Y2Fe2Si2C (C2/m, No. 12) was studied in r²SCAN, where its mean phonon frequency (Y) equals 156 cm-1, its mean phonon frequency (Fe) equals 249 cm-1, its mean phonon frequency (Si) equals 297 cm-1 and its mean phonon frequency (C) equals 549 cm-1.

Within r²SCAN, InGaTeO6 (P-31c) is found to have a mean phonon frequency (In) of 161 cm-1, a mean phonon frequency (Ga) of 241 cm-1, a mean phonon frequency (Te) of 265 cm-1 and a mean phonon frequency (O) of 483 cm-1.

Rb2MnF4 (I4/mmm, No. 139) was studied in r²SCAN+U, where its mean phonon frequency (Rb) equals 85 cm-1, its mean phonon frequency (Mn) equals 213 cm-1 and its mean phonon frequency (F) equals 217 cm-1.

When InSb (F-43m) is measured, the Debye temperature is 202 K. wurtzite InSb was studied in r²SCAN+rVV10, where its mean phonon frequency equals 118 cm-1, its Debye temperature of the mean phonon frequency equals 226 K, its widest phonon gap equals 0 cm-1, its zero point energy equals 21.9 meV/atom and its isochoric specific heat at 298 K equals 0.204 J/(g K).

Within r²SCAN, SrPtIn2 (Cmcm) is found to have a mean phonon frequency (Sr) of 108 cm-1, a mean phonon frequency (Pt) of 86 cm-1 and a mean phonon frequency (In) of 106 cm-1.

Cs2CdBr4 (Pnma, No. 62) was studied in r²SCAN+rVV10, where its mean phonon frequency (Cs) equals 48 cm-1, its mean phonon frequency (Cd) equals 109 cm-1 and its mean phonon frequency (Br) equals 82 cm-1.

FePdO4 (I4_1md, No. 109) was studied in r²SCAN+U, where its mean phonon frequency equals 373 cm-1, its Debye temperature of the mean phonon frequency equals 715 K, its widest phonon gap equals 40 cm-1, its zero point energy equals 69.3 meV/atom and its isochoric specific heat at 298 K equals 0.497 J/(g K).

Within r²SCAN+rVV10, TlErP2Se6 (P2_1, No. 4) is found to have a mean phonon frequency (Tl) of 44 cm-1, a mean phonon frequency (Er) of 93 cm-1, a mean phonon frequency (P) of 379 cm-1 and a mean phonon frequency (Se) of 137 cm-1.